formula  space group  case  method  calculated minimum direct band gap [eV]
CaCuSb  P63/mmc  (11-20) surface, 6.6 Å film  r2SCAN+SOC  0.748